Computed values

Compound & Space group & System & Theory & Remark & Result \\
\hline
LiClF$_2$ & P6$_3$/mmc & - & mBJ & - & computed band gap 4.11 eV \\
RbHo2Cu3S5 & Cmcm & - & HSE & 4f levels left out & computed band gap 2.45 eV \\
W2BeB & Amm2 & - & r²SCAN & - & imaginary part of the interband dielectric function at 0.5 eV 44; imaginary part of the interband dielectric function at 0.75 eV 38; imaginary part of the interband dielectric function at 1 eV 30; imaginary part of the interband dielectric function at 1.25 eV 23; imaginary part of the interband dielectric function at 1.5 eV 23; imaginary part of the interband dielectric function at 2 eV 15 \\
CrOF & Cmcm & - & HSE & - & optical permittivity ε$_{opt}$ 3.21; optical index n 1.79; birefringence Δn 0.426; below-gap reflectance 0.080; α$_{el}$ 3.82 Å³ per formula unit \\
Ag2SO4 & I-42m & - & r²SCAN & signs depend on the cell's orientation & second-order nonlinear coefficient d$_{14}$ 0.54 pm/V \\
PtPdOs$_2$Zr$_2$Hf$_2$Sb$_4$ & Pmm2 & - & Meep, on r2SCAN with the gap of HSE06 & - & wire-grid PER at 365 nm 54.0 dB; wire-grid transmission for the passed polarisation at 365 nm 57 % \\
IrYH$_6$ & R$\bar{3}$m & - & r²SCAN & - & K/G 1.75; longitudinal sound velocity 4.59 km s⁻¹; transverse elastic wave velocity v$_t$ 2.61 km s⁻¹; average elastic wave velocity v$_m$ 2.90 km s⁻¹; θ$_D$ 426 K; minimum lattice thermal conductivity κ$_{min}$ 1.3 W/(m K) \\
ordered Ga$_{0.8}$Al$_{0.2}$Sb (100) surface & I$\bar{4}$ & 4.8 Å film & r²SCAN & doubtful: it includes the strain energy of another functional's geometry & γ$_{surf}$ 0.86 J m⁻² \\
Li2SnBr6 & P-31m & - & HSE06+D3(BJ) & doubtful & electron effective mass 0.49 m_0 \\
PtGe2 & Pnnm & (100) surface & r²SCAN & - & workfunction 4.65 eV \\
C$_8$H$_{11}$N$_3$O$_4$ & P2$_1$ & - & r2SCAN+rVV10 & - & ∂E$_g$/∂p -116 meV/GPa; computed change in band gap per unit volumetric strain 2.48 eV; computed hydrostatic deformation potential of the lowest direct gap (dE/d ln V) 0.45 eV; inverse volume compressibility 21.5 GPa \\
BiIn3S6 & P21/m & - & r2SCAN + SOC & - & largest principal value of the undoped σ/τ tensor at 900 K 0.00091 ×10¹⁸ per Ω m s \\
Al$_4$Cd$_7$CaAs$_4$S$_8$ & R3m & - & r2SCAN+rVV10 & - & mean atomic volume 24.5 A^3/atom \\
Cd$_2$Zn$_4$NiMn & P4/mmm & - & vdW-DF-cx & - & total magnetic moment per atom 0.39 μ_B/atom \\
Na2BiCrF8 & Cmmm & - & r2SCAN+U & - & enthalpy of formation -2.86 eV/atom \\
NiNCl$_2$ & C2/m & - & r2SCAN+U+rVV10 & - & E$_{hull}$ 8 meV atom⁻¹; crystal density 2.62 g cm⁻³ \\